We ran HSE on ordered Cs$_{0.5}$Li$_{0.5}$AgCl$_2$ (#121) and found that its theoretical minimum vertical gap between the valence and conduction bands is 3.77 eV and its theoretical band gap with SOC is 3.18 eV.
We ran r²SCAN+rVV10 on UH2I2Cl2 (C2/m) and found that its V$_{zz}$ at the H nucleus is 3.22 ×10²¹ V/m², its η$_Q$(H) is 0.01, its magnitude of the H quadrupole coupling constant is 0.222 MHz, its highest-frequency H NQR line is 0.167 MHz, its V$_{zz}$ at the I nucleus is -21.5 ×10²¹ V/m² and its η$_Q$(I) is 0.12.
We ran r²SCAN on the calcium rhodium platinum germanide CaRhPtGe$_2$ (#119) and found that its spectral position of the reflectivity minimum is 400 nm and its reflectance at the dip is 37 %.
We ran r²SCAN with spin–orbit coupling on holes in ordered Mg$_{0.25}$Cd$_{0.75}$O (#215) (remark: The undoped crystal's own electrons and holes change the coefficient by 10 μV/K or more up to 10¹⁸ per cm³ at 600 K and up to 10¹⁹ at 900 K, and the second set's often at heavier doping and lower temperature too. Those values, of which some even have their sign reversed, hang on the gap, and on giving electrons and holes the same relaxation time. r2SCAN usually makes a gap too narrow. HSE06 gives these bands a gap of 1.83 eV) and found that its absolute Seebeck coefficient S(T = 300 K) at doping level N = 1e+18 cm⁻³ is 807 μV/K, its absolute Seebeck coefficient S(T = 300 K) at doping level N = 1e+19 cm⁻³ is 608 μV/K, its absolute Seebeck coefficient S(T = 300 K) at doping level N = 1e+20 cm⁻³ is 411 μV/K and its absolute Seebeck coefficient S(T = 300 K) at doping level N = 1e+21 cm⁻³ is 218 μV/K.
We ran r²SCAN+rVV10 on ordered WSe$_{0.5}$S$_{1.5}$ (#187) (600 K) and found that its cubic-to-harmonic force ratio in percent at classical thermal displacements is 16, its 100 × τ$_{4ph}$⁻¹/τ$_{total}$⁻¹ for heat-carrying modes is 9 and its coherence contribution to lattice thermal conductivity in percent is 0.00.
We ran r²SCAN on the strontium rhodium iridium oxide Sr$_2$RhIrO$_6$ (#12) and found that its ρλ figure of merit along the worst transport axis is 592 ×10⁻¹⁶ Ω m² and its transport spin polarisation is -99 %.
We ran HSE06 with spin–orbit coupling on electron carriers in C$_4$H$_{12}$CaO$_{10}$ (#2) (remark: The electrons are so heavy that they may hop rather than move in bands, which the calculation assumes) and found that its absolute Seebeck coefficient S(T = 600 K) at doping level N = 1e+18 cm⁻³ is -747 μV/K, its absolute Seebeck coefficient S(T = 600 K) at doping level N = 1e+19 cm⁻³ is -549 μV/K, its absolute Seebeck coefficient S(T = 600 K) at doping level N = 1e+20 cm⁻³ is -351 μV/K and its absolute Seebeck coefficient S(T = 600 K) at doping level N = 1e+21 cm⁻³ is -155 μV/K.
We ran r²SCAN on the Y-Pd-Ga compound Y$_4$PdGa (#15) and found that its ρλ figure of merit along the worst transport axis is 42.1 ×10⁻¹⁶ Ω m² and its transport spin polarisation is -12 %.
We ran r²SCAN+rVV10 on the rubidium uranium sulfide Rb$_2$U$_2$S$_5$ (#64) and found that its magnitude of the U spin magnetic moment with spin-orbit coupling is 1.73 μ_B.
We ran vdW-DF3-opt2 on Mg4S2SeTe (I-42m) and found that its electron band mass is 0.24 m₀.
We ran HSE06+D3 on C$_5$H$_{11}$NO$_5$ (#9) (at 6 gigapascals) and found that its theoretical band-gap energy is 6.70 eV.
We ran r²SCAN+rVV10 on cubic Sr$_3$SnO(100) covered by rutile-type RuO$_2$(110), lattice match 3 and found that its work of interfacial separation is 2.96 J m⁻², its d$_{min}$ (film–substrate) is 2.33 Å and its work function of RuO$_2$ minus that of Sr$_3$SnO is 2.62 eV.
When ordered ZnGe$_{0.5}$Si$_{0.5}$N$_2$ (#121) is calculated with MVS, the electron band mass is 0.27 m₀.
When the cadmium manganese chloride Cd$_5$MnCl$_{12}$ (#12) is calculated with r²SCAN+U+rVV10, the Θ$_{CW}$ is -1.3 K.
When the point defect Cd$_\text{Mg}$ in Mg-Cu-In compound MgCuIn$_4$ (#140) (sublattice concentration 1/4) is calculated with SevenNet-l3i5 (machine-learned potential), the energy of substitution is 0.21 eV.
When Nb2Ru5Si (Pbam) is calculated with r²SCAN, the unscreened Drude plasma energy is 3.50 eV, the smallest principal value of unscreened ħω_p is 2.84 eV, the lowest plasmon energy is 17.62 eV, the solar absorptance of an opaque sample is 41 %, the visible light transmittance of a 10 nm film is 12 % and the width of the photon-energy range with hyperbolic dispersion is 0.00 eV.